formula	space group	case	method	surface energy [J/m²]
(110) tetragonal AgZn<sub>2</sub>AlTe<sub>4</sub> surface	I-42m	-	DFT-r2SCAN	0.32
Li2TiSe3	C2/m	(130) surface	r2SCAN+rVV10	0.54